Calculated properties

Within r²SCAN+rVV10, Mo(110) in contact with LaAlO$_3$(11$\bar{2}$0) (remark: this method failed a lab check: a work of adhesion's change between two substrates) is found to have a work of interfacial separation per unit area of 1.91 J/m2, a metal–substrate work of adhesion W$_a$ (not exceeding 2σ_metal) of 1.91 J/m2 and an equilibrium contact angle of 116 degrees. Within r²SCAN+rVV10, P$\bar{4}$m2 AlInP$_2$(112) [zincblende (110)] deposited on P$\bar{4}$3m Cu$_3$NbSe$_4$(110) is found to have an interface separation energy of 0.915 J/m2, a shortest nearest-neighbor distance across the interface of 2.19 Å and an interface dipole Δ of 0.454 eV. Within r²SCAN+rVV10, Fd$\bar{3}$m LaPt$_2$(111) deposited on Fm$\bar{3}$m Ir(111) is found to have an interface separation energy of 3.81 J/m2, a shortest nearest-neighbor distance across the interface of 2.72 Å and a contact potential difference Φ(LaPt$_2$) − Φ(Ir) of -1.67 eV. Within r²SCAN+rVV10, Fm$\bar{3}$m LiI(100) deposited on F$\bar{4}$3m AlSb(100), lattice match 2 is found to have an interface separation energy of 0.502 J/m2, a shortest nearest-neighbor distance across the interface of 2.83 Å and an interface dipole Δ of -1.61 eV. Fm$\bar{3}$m AcH$_2$(111) deposited on Fm$\bar{3}$m SrF$_2$(111) was studied in r²SCAN+rVV10 (remark: this method failed a lab check: work of separation), where its interface separation energy equals 1.05 J/m2. Within r²SCAN+rVV10, P4mm BaTiO$_3$(100) deposited on I4$_1$/a BaMoO$_4$(001) is found to have an interface separation energy of 1.07 J/m2 and a shortest nearest-neighbor distance across the interface of 2.19 Å. Within r²SCAN+rVV10, Ti(0001) in contact with Hf-terminated SrHfO$_3$(101) (remark: this method failed a lab check: a work of adhesion's change between two substrates) is found to have a work of interfacial separation per unit area of 2.20 J/m2, a metal–substrate work of adhesion W$_a$ (not exceeding 2σ_metal) of 2.20 J/m2 and an equilibrium contact angle of 95.0 degrees. P6$_3$/m Ba$_4$Ta$_2$O$_9$(0001) deposited on P4$_2$/nmc HfO$_2$(101) was studied in r²SCAN+rVV10, where its interface separation energy equals 0.83 J/m2, its shortest nearest-neighbor distance across the interface equals 2.07 Å and its interface dipole Δ equals -4.13 eV. Within r²SCAN+rVV10, Pmc2$_1$ ScAlN$_2$(100) [wurtzite (11-20)] deposited on P6$_3$/mmc MoTe$_2$(0001) is found to have an interface separation energy of 0.52 J/m2, a shortest nearest-neighbor distance across the interface of 3.10 Å and an interface dipole Δ of -0.98 eV. Within r²SCAN+rVV10, Pnma BaCl$_2$(101) deposited on Pmn2$_1$ Cu$_3$AsS$_4$(110) is found to have an interface separation energy of 0.34 J/m2, a shortest nearest-neighbor distance across the interface of 2.35 Å and an interface dipole Δ of 0.25 eV. Within r²SCAN+rVV10, Fd-3m Si(111) on R-3c IrF3(0001) is found to have an interface separation energy of 4.04 J/m2 and a shortest nearest-neighbor distance across the interface of 1.66 Å. Ce(111) in contact with MoB(112) was studied in r²SCAN+rVV10, where its work of interfacial separation per unit area equals 3.50 J/m2, its metal–substrate work of adhesion W$_a$ (not exceeding 2σ_metal) equals 2.87 J/m2, its equilibrium contact angle equals 0 degrees and its interfacial distance equals 2.19 Å. Within r²SCAN+rVV10, Sn(100) in contact with Ta-terminated ε-TaN-type TaN(0001) is found to have a work of interfacial separation per unit area of 3.67 J/m2, a metal–substrate work of adhesion W$_a$ (not exceeding 2σ_metal) of 1.19 J/m2, an equilibrium contact angle of 0 degrees and an interfacial distance of 2.15 Å. Within r²SCAN+rVV10, Fddd TiGe$_2$(111) deposited on P6$_3$mc AlN(10$\bar{1}$0) (remark: this method failed a lab check: work of separation) is found to have an interface separation energy of 1.41 J/m2. Within r²SCAN+rVV10, C2/m Nb$_2$Se(001) deposited on R$\bar{3}$m NaLuS$_2$(10$\bar{1}$4) (remark: this method failed a lab check: work of separation) is found to have an interface separation energy of 0.64 J/m2. Fm$\bar{3}$m Cu(111) deposited on I4/mmm Sr$_4$P$_2$O(101), lattice match 3 was studied in r²SCAN+rVV10 (remark: this method failed a lab check: work of separation), where its interface separation energy equals 1.58 J/m2.